Calculated properties

## indium tantalate (F-43m)
r²SCAN results
lowest zone-center optical phonon frequency (negative if imaginary): 16.37 cm-1

## ordered Ti3Mo0.5W0.5Co2 (I4/mmm)
r²SCAN results
lowest zone-center optical phonon frequency (negative if imaginary): 97.89 cm-1

## Ca2CuO2F2 (I4/mmm)
HSE06 results
lowest zone-center optical phonon frequency (negative if imaginary): -115.1 cm-1

## TiNi2Si2 (I4/mmm)
HSEsol results
lowest zone-center optical phonon frequency (negative if imaginary): 157.4 cm-1

## Y4Rh3Pd (P4/mmm)
HSE06 results
lowest zone-center optical phonon frequency (negative if imaginary): 87.04 cm-1

## aluminum arsenide, +3% axial strain along [110] at fixed cross-section
PBEsol results
lowest zone-center optical phonon frequency (negative if imaginary): 336.4 cm-1
average high-frequency dielectric constant: 9.744
mean long-wavelength refractive index: 3.122
observed: unstrained AlAs (sphalerite, F-43m): refractive index = 3.2 (at 540 nm); unstrained AlAs (zinc-blende, F-43m): electronic permittivity = 8.2

## CZTSe (I-42m), [110] axis strained uniaxially by -2.4%
PBEsol results
lowest zone-center optical phonon frequency (negative if imaginary): 55.68 cm-1

## CH2ClI (Pna2_1), at 2 GPa
r2SCAN+D3(BJ) results
lowest zone-center optical phonon frequency (negative if imaginary): 16.88 cm-1

## ordered Hg0.4Zn0.6S0.6Te0.4 (R3m)
PBEsol results
lowest zone-center optical phonon frequency (negative if imaginary): 16.07 cm-1

## CdSnZn2Te4 (I-4)
HSE06 results
lowest zone-center optical phonon frequency (negative if imaginary): 31.87 cm-1

## Cd2Ni3Si (R-3m)
HSE06 results
lowest zone-center optical phonon frequency (negative if imaginary): 111.7 cm-1

## HfRuFeAl (F-43m)
HSE06 results
lowest zone-center optical phonon frequency (negative if imaginary): -236.8 cm-1

## YInS3 (Pnma)
PBEsol results
lowest zone-center optical phonon frequency (negative if imaginary): -52.66 cm-1
average high-frequency dielectric constant: 8.598
mean long-wavelength refractive index: 2.932

## MoNbS2Se2 (P-6m2), at the lattice parameters of MoVS2Se2
rVV10 results
lowest zone-center optical phonon frequency (negative if imaginary): 28.08 cm-1

## Ga3AlBP5 (R3m), -2.25% axial strain along [11-20] at fixed cross-section
PET-MAD-S 1.6+D3(BJ) (machine-learned potential) results
lowest zone-center optical phonon frequency (negative if imaginary): 64.58 cm-1

## Ba5In (P4/mmm), -1.2% biaxial strain in the (100) plane
HSE12 results
lowest zone-center optical phonon frequency (negative if imaginary): 21.67 cm-1

## ordered HgSn0.5Si0.5As2 (I-4), biaxial ε∥ = +1%, (001) plane
SG4 results
lowest zone-center optical phonon frequency (negative if imaginary): 19.53 cm-1

## In4N2PAs (I-42m)
PBEsol results
lowest zone-center optical phonon frequency (negative if imaginary): 75.48 cm-1

## ordered Cd0.5Hg0.5Se (Cm), biaxial ε∥ = +1.5%, (001) plane
PET-MAD-S 1.6+D3(BJ) (machine-learned potential) results
lowest zone-center optical phonon frequency (negative if imaginary): 10.99 cm-1

## La2FeAlO6 (I4/m), ε_biax = +3% in the (001) plane, all other strains zero
HISS results
remark: not the ground state
lowest zone-center optical phonon frequency (negative if imaginary): -104.0 cm-1

## ordered HgSe0.75S0.25 (Amm2), at 2 GPa
Stillinger-Weber (force field) results
lowest zone-center optical phonon frequency (negative if imaginary): 11.50 cm-1

## K2TlCl3 (Immm)
SevenNet-0 (machine-learned potential) results
lowest zone-center optical phonon frequency (negative if imaginary): 30.39 cm-1

## ordered Mg0.6Zn0.4S (R-3m)
MACE-MPA-0 (machine-learned potential) results
lowest zone-center optical phonon frequency (negative if imaginary): 57.35 cm-1

## Cu3TaS2Te2 (Cmm2), [010] axis strained uniaxially by -3%
PBEsol results
lowest zone-center optical phonon frequency (negative if imaginary): 67.72 cm-1
average high-frequency dielectric constant: 8.581
mean long-wavelength refractive index: 2.929